Computed values

According to r2SCAN+D3(BJ), gamma-nitrogen (remark: doubtful) has an orientationally averaged effective hole mass (harmonic average) of 4.597 mₑ. According to r2SCAN meta-GGA, monoclinic GeZrSnO₆ (Cm) has an orientationally averaged effective hole mass (harmonic average) of 3.785 mₑ and an ω_max(Γ) of the simulation cell of 791.8 cm⁻¹. According to GGA-PBEsol, Zr2Ag2ZnF14 (C2/m) (remark: doubtful) has an orientationally averaged effective hole mass (harmonic average) of 1.931 mₑ.